Computed values

At the PBEsol level, Ga₂Al₂Sb₃As in No. 25 shows a volume of the conventional unit cell of 218.9 Å³ and a number of formula units Z of 1.
According to PBE, V₄FeP₃ in No. 182 has a volume of the conventional unit cell (Z = 2) of 195.4 Å³.
According to r2SCAN+U, Cu₃CrF₈ in No. 5 has a volume of the conventional unit cell of 310.1 Å³ and a number of atoms in the cell of 24.
According to r2SCAN+D3(BJ), Zr₂Sn₃S₄Se₆ in No. 156 has a volume of the conventional unit cell of 371.1 Å³, a number of atoms in the cell of 15 and a volume per atom of 24.74 Å³.
At the MACE-MPA-0 (machine-learned potential) level, Sc₂NbVO₈ in No. 38 shows a volume of the conventional unit cell (24 atoms) of 338.9 Å³.
According to PET-OMAD-S (machine-learned potential), ordered Ba₁.₅Sr₀.₅NiBiO₆ in No. 115 has a volume of the conventional unit cell (20 atoms) of 266.7 Å³.
According to MACE-MPA-0 (machine-learned potential), Ge₁₁C in No. 156 has a volume of the conventional unit cell (12 atoms) of 259.0 Å³.
According to rMS-RPBEl, NbIr2Co in Ama2 has a volume of the conventional unit cell of 221.2 Å³, a number of atoms in the cell of 16 and a volume per atom of 13.83 Å³.
At the r2SCAN level, Ce3FeN in Pm-3m (remark: not the ground state; doubtful) shows a volume of the conventional unit cell (5 atoms) of 115.8 Å³.
According to r2SCAN, Al₅N₃PAs in No. 160 has a volume of the conventional unit cell (hexagonal axes) of 426.4 Å³, a number of atoms in the cell of 30 and a volume per atom of 14.21 Å³.
According to PBE, cubic perovskite CsCdF3 in Pm-3m has a volume of the conventional unit cell of 94.61 Å³ and a number of formula units Z of 1.
According to r2SCAN, LuY₂H₄ in No. 164 has a volume of the conventional unit cell (7 atoms) of 101.8 Å³.
At the r2SCAN level, Mg₃₅Se in No. 8 shows a volume of the conventional unit cell (Z = 2) of 1622 Å³.
According to r2SCAN, Sr₂Pt₄Si₃ in No. 119 has a volume of the conventional unit cell (Z = 2) of 350.5 Å³ and a volume per atom of 19.47 Å³.
According to HSE06, K₂PdH₃Cl in No. 38 has a volume of the conventional unit cell (14 atoms) of 279.9 Å³ and a volume per atom of 19.99 Å³.
At the r2SCAN level, AlHfBO₅ in No. 2 shows a volume of the conventional unit cell (16 atoms) of 154.7 Å³.